DFT results

Crystal	Space group	Theory	Remark	Result
Co$_{4}$RuMo	F$\bar{4}$3m, cubic	rMS-RPBEl	another spin order may be lower	net magnetic moment 6.90 μB per formula unit
MoS	R$\bar{3}$m, rhombohedral	r2SCAN+rVV10	-	total magnetic moment 0.00 μB per formula unit
CsSmHgTe3	Cmcm	r2SCAN+rVV10	4f moments left out	net moment per formula unit 0.00 μB
WTeBr$_{4}$	I4, tetragonal	r2SCAN+rVV10	-	total magnetic moment per formula unit 0.00 μB
TaHf$_{13}$As$_{14}$	P6$_{3}$, hexagonal	DFT (r2SCAN)	-	magnetic moment per formula unit 0.00 μB
Ni2ScNbO6	P-1	r2SCAN+U	-	magnetic moment 0.00 μB/formula unit
tetragonal PbO	-	HSE06+D3	-	magnetic moment 0.00 μB per formula unit
ReSnS$_{4}$	P3m1, trigonal	rev-vdW-DF2	another spin order may be lower	magnetic moment 0.82 μB/formula unit
Ga$_{5}$Ru$_{6}$Ta	Cmmm, orthorhombic	DFT (r2SCAN)	-	total magnetic moment per formula unit 0.00 μ_B
antiperovskite ZnFe$_{3}$N	-	revPBE	-	total spin moment 6.09 μB/formula unit
IrMnO$_{3}$	R$\bar{3}$, rhombohedral	SCAN	not the ground state	magnetic moment 0.00 μB/formula unit
InCdF$_{3}$	P4/nmm, tetragonal	r2SCAN+rVV10	-	total magnetic moment 0.00 μB/formula unit